DFT results

Compound	Space group	Method	Result
CsScS2	R-3m	r²SCAN+rVV10	electron effective mass m* 0.55 m_e
RbNaWS4	P21/m, #11	r²SCAN+rVV10	energy separation between the two highest valence bands 0.01 eV